Simulation summary

Q: What does r2SCAN, of the electrons alone, at long wavelengths give for monoclinic PbGeBr2Cl2 (Pm, no. 6)?
A: The refractive index n is 2.042 and the optical birefringence is 0.327.

Q: What does PBE+D3 give for tetragonal gallium aluminum antimonide (GaAlSb2) (P-4m2, no. 115)?
A: The theoretical band gap is 0.4 eV.

Q: What does r²SCAN give for rhombohedral PbGeTe2 (R3m, no. 160) (temperature: 600, carriers: holes, doping: 19)?
A: The valence-band deformation potential is 2.9 eV and the high-frequency dielectric constant ε∞ used in the AMSET calculation is 29.4.

Task: estimate the optB86b-vdW result for monoclinic Li(NH3)Cl (P21, no. 4).
Answer: density ρ 1.40 g/cm3 and ΔE vs. competing phases -25 meV atom⁻¹

Q: What does PBEsol give for monoclinic tantalum niobium vanadium nitride (Ta2Nb2V3N7) (C2/m, no. 12) (-1.2% isotropic strain within the (001) plane)?
A: The theoretical band gap is 0.0 eV.

Task: estimate the r²SCAN result for tetragonal lithium rhodium germanide (LiRh2Ge2) (P4/mbm, no. 127).
Answer: density ρ 8.16 g/cm3, ΔE vs. competing phases 57 meV atom⁻¹, E_coh 4.57 eV atom⁻¹ and DOS(EF) 0.25 per eV per atom

Q: What does r2SCAN+U give for monoclinic chromium fluoride (Cr3F7) (C2/m, no. 12)?
A: The formation enthalpy is -2.8 eV atom⁻¹.

Q: What does r²SCAN give for rhombohedral KBaTiTaO6 (R3m, no. 160)?
A: The electronic contribution to the dielectric constant is 5.13, the lowest Γ-point optical vibrational wavenumber is 141 cm⁻¹, the highest Γ-point phonon frequency including LO–TO splitting is 848 cm⁻¹ and the average frequency ω_avg of the polar lattice vibrations is 164 cm⁻¹.